crystal & space group & method & result \\
\hline
Rb2CrCl4 & I4/mmm & DFT-HSE06 & unit-cell volume 421.6 Å³; number of formula units Z 2 \\
vanadium palladium copper phosphide (VPdCuP$_2$) & P2$_1$/m & r2SCAN+rVV10 & unit-cell volume 134.3 Å³; number of formula units Z 2 \\
barium aluminum gallium oxide (Ba$_2$Al$_3$GaO$_8$) & P1 & DFT-PBEsol & unit-cell volume 210.1 Å³; number of formula units Z 1 \\
CdMg$_3$S$_3$Se & Pmm2 & DFT-PBEsol & unit-cell volume 191.5 Å³; number of formula units Z 1 \\
clinopyroxene NaInGe$_2$O$_6$ & - & DFT-r2SCAN & unit-cell volume (40 atoms) 502.8 Å³ \\
magnesium zirconium nitride (MgZr$_4$N$_5$) & Immm & DFT-HSE06 & unit-cell volume 232.3 Å³; number of formula units Z 2; volume per atom 11.62 Å³ \\
CaTi$_2$In$_2$Ga$_2$ intermetallic & Imm2 & r2SCAN+SOC & unit-cell volume (14 atoms) 279.4 Å³ \\
Rb$_2$PdF$_2$IBr & Pm & SevenNet-0 (machine-learned potential) & unit-cell volume 213.8 Å³; number of formula units Z 1 \\
Ti3Pd2 & I4/mmm & PET-MAD-S 1.6 (machine-learned potential) & unit-cell volume 160.3 Å³; number of formula units Z 2 \\
C10H10Cl6IN2P & C2/m & r2SCAN+D3(BJ) & unit-cell volume (Z = 2) 878.6 Å³ \\
Si$_2$CN$_4$ & Aea2 & PET-OMAD-S (machine-learned potential) & unit-cell volume 374.5 Å³; number of formula units Z 4; volume per atom 13.38 Å³ \\
lanthanum osmium silicide (LaOs$_2$Si$_2$) & I4/mmm & DFT-HSE06 & unit-cell volume 177.6 Å³; number of atoms in the cell 10 \\